| Crystal | Symmetry | Method | Result |
|---|---|---|---|
| face-centered cubic elemental silver | - | DFT-PBE | unit cell volume (4 atoms) 71.31 Å³ |
| cubic boron arsenide | #216 | PBE+D3(BJ) | unit cell volume (8 atoms) 108.7 Å³ |
| scandium monocarbide | #189 | DFT-r2SCAN | unit cell volume (12 atoms) 148.9 Å³ |
| La3Ag2Al7 | R-3m | DFT-r2SCAN | unit cell volume (hexagonal axes, 36 atoms) 759.8 Å³; volume per atom 21.11 Å³ |
| Pd15Se2 | #51 | DFT-r2SCAN | unit cell volume 550.8 Å³; number of formula units Z 2; volume per atom 16.20 Å³ |
| Pd7Tl | Fm-3m | GFN1-xTB (tight binding) | unit cell volume 529.5 Å³; number of atoms in the cell 32 |
| GaAuPt2 | #123 | DFT-r2SCAN | unit cell volume 61.88 Å³; number of formula units Z 1 |
| Ni5Co3Si4 | #156 | DFT-r2SCAN | unit cell volume (12 atoms) 127.8 Å³ |
| ZrSe4 | #15 | r2SCAN+rVV10 | unit cell volume 1084 Å³; number of atoms in the cell 40 |
| Fe2ZrScSi2C | #8 | DFT-r2SCAN | unit cell volume (14 atoms) 191.0 Å³ |
| half-Heusler RuVSb | #216 | DFT-PBE | unit cell volume 220.4 Å³; number of formula units Z 4 |
| Nb3HfO8 | #71 | DFT-r2SCAN | unit cell volume (24 atoms) 287.5 Å³; volume per atom 11.98 Å³ |